compound  theory  remark  result
cubic InSb(110)/cubic Mg₂Sn(110) interface  r2SCAN+rVV10  -  work of separation 1.18 J/m²; shortest distance across 2.87 Å; interface dipole 0.263 eV
Fd-3m Ge(111) on Fm-3m CaO(100)  r2SCAN+rVV10  -  work of separation 0.801 J/m²; shortest distance across 1.93 Å; interface dipole 3.35 eV
cubic TaN(100)/tetragonal BaTiO₃(100) interface  r2SCAN+rVV10  this method failed a lab check: work of separation  work of separation 2.16 J/m²
orthorhombic LaRh(010)/orthorhombic TiB(210) interface  r2SCAN+rVV10  -  work of separation 2.26 J/m²; shortest distance across 2.20 Å; contact potential -1.57 eV
F-43m GaP(111)B on R-3m Bi2Te3(0001)  r2SCAN+rVV10  -  work of separation 0.41 J/m²; shortest distance across 2.66 Å
orthorhombic HfGe₂(021)/hexagonal RhTe(101̄0) interface  r2SCAN+rVV10  -  work of separation 1.07 J/m²; shortest distance across 2.62 Å; contact potential -0.14 eV
monoclinic MgV₂O₆(101̄)/cubic CaF₂(110) interface, fit 4  r2SCAN+rVV10  -  work of separation 0.637 J/m²; shortest distance across 1.92 Å; interface dipole 1.25 eV
cubic LaSn₃(110)/hexagonal BN(0001) interface, fit 2  r2SCAN+rVV10  this method failed a lab check: work of separation  work of separation 0.327 J/m²
orthorhombic FeSe₂(001)/trigonal ZrSe₂(0001) interface  r2SCAN+rVV10  -  work of separation 0.304 J/m²; shortest distance across 3.24 Å; interface dipole -0.306 eV
TaN(101̄0) [P6̄m2]/tetragonal TaRu(101) interface, fit 3  r2SCAN+rVV10  -  work of separation 3.20 J/m²; shortest distance across 2.03 Å; contact potential 0.831 eV
tetragonal Bi₂MgO₆(110)/cubic CaF₂(110) interface  r2SCAN+rVV10  -  work of separation 0.912 J/m²; shortest distance across 2.10 Å; interface dipole 2.19 eV
orthorhombic Sr₃As₄(010)/cubic GaP(100) interface  r2SCAN+rVV10  -  work of separation 0.883 J/m²; shortest distance across 2.44 Å; interface dipole -1.41 eV
tetragonal YPO₄(110)/hexagonal ZnO(112̄0) interface  r2SCAN+rVV10  -  work of separation 0.731 J/m²; shortest distance across 1.98 Å; interface dipole 0.391 eV
rhombohedral MgPdF₆(011̄2)/orthorhombic SiS₂(100) interface  r2SCAN+rVV10  -  work of separation 0.19 J/m²; shortest distance across 2.90 Å; interface dipole 0.96 eV
Ag(001) on V-ended SrVO3(001) (cubic perovskite structure)  r2SCAN+rVV10  -  work of separation 0.98 J/m²; work of adhesion (at most twice the metal's surface energy) 0.98 J/m²; contact angle 104 degrees; spacing 2.41 Å
cubic LaSn₃(110)/tetragonal CdGeAs₂(110) interface  r2SCAN+rVV10  this method failed a lab check: work of separation  work of separation 1.11 J/m²